{"formula": "LuCuZnAs2", "sg": "P3m1", "xc": "DFT-r2SCAN", "unit-cell volume (Z = 1) [Å³]": 94.20, "volume per atom [Å³]": 18.84}
{"formula": "MoGeC₂", "sg": "P3m1", "xc": "DFT (LDA)", "cell volume V [Å³]": 97.07, "number of formula units Z": 2}
{"formula": "hexachlorobenzene (perchlorobenzene)", "xc": "r²SCAN+D3(BJ)", "volume of the conventional unit cell [Å³]": 438.9, "number of formula units Z": 2, "volume per atom [Å³]": 18.29}
{"formula": "Nb6PtAl", "sg": "Pm-3", "xc": "PET-OMat-S (machine-learned potential)", "unit cell volume [Å³]": 141.3, "number of formula units Z": 1}
{"formula": "Ag₂InGaTe₄", "sg": "I4̄", "xc": "DFT-HSE06", "unit-cell volume [Å³]": 520.3, "number of formula units Z": 2, "volume per atom [Å³]": 32.52}
{"formula": "Hf₄Mo₄B₁₆H", "sg": "P3m1", "xc": "DFT-r2SCAN", "unit-cell volume (25 atoms) [Å³]": 225.2, "volume per atom [Å³]": 9.010}
{"formula": "Ca₂Ir₄ZnGa₃", "sg": "P4̄m2", "xc": "TM", "remark": "doubtful: the cell isn't fully relaxed", "cell volume V [Å³]": 178.2, "number of atoms in the cell": 10}
{"formula": "GaAlS₃", "sg": "P31c", "xc": "r²SCAN+rVV10", "unit cell volume (Z = 14) [Å³]": 1414}